Calculated properties

[r2SCAN+U] CrMgO8P2Sr (space group P-1), at 300 K: isochoric heat capacity = 2.37 MJ/(m³ K)
[r2SCAN+U] MoO4Ta (space group Cmmm): highest mode slope = 4.5 cm-1/GPa, highest mode Gruneisen parameter = 1.24, least Gruneisen parameter of modes from 50 cm-1 = -6.3, bulk modulus = 223 GPa
[DFT-r2SCAN] Hf0.75Mg0.25B2 (space group P6/mmm), randomly mixed alloy: mixing energy = 31.2 meV/atom, interaction parameter = 0.500 eV per shared site, density = 9.10 g/cm³, volume above Vegard's law = 0.3 %
[PBEsol, at the ground state's structure] O5Y2Zr (space group P2_1/c): estimated depth of Ce³⁺'s 5d level below the conduction band = 0.32 eV